Within r2SCAN+D4, triclinic AuSbF$_8$ in No. 2 is found to have a lattice energy of 85.9 kJ mol⁻¹.

beta-P$_4$S$_5$ was studied in r2SCAN+D4, where its lattice energy equals 118.8 kJ mol⁻¹.

SnCl2 in P21/c was studied in r2SCAN+rVV10, where its lattice energy equals 142.5 kJ mol⁻¹ and its crystal lattice energy with the vdW correction omitted equals 87.7 kJ mol⁻¹.

monoclinic SbXeF$_7$ in No. 11 was studied in r2SCAN+D4, where its lattice energy equals 84.9 kJ mol⁻¹.